Task: estimate the r2SCAN+U result for Fe38O39 (P-1).
Answer: total spin moment 0.00 μB/formula unit

Q: What does r2SCAN+rVV10 give for cobalt(II) iodide (C2/m) (remark: doubtful: the cell's symmetry or starting geometry may have kept it from a lower structure)?
A: The magnetic moment is 0.00 μB/formula unit.

Task: estimate the r2SCAN+rVV10 result for CuAgKF4 (I-4m2).
Answer: total magnetic moment per formula unit 0.00 μB

Q: What does r2SCAN give for CuYO3 (R3m)?
A: The total spin moment is 0.00 μB/formula unit.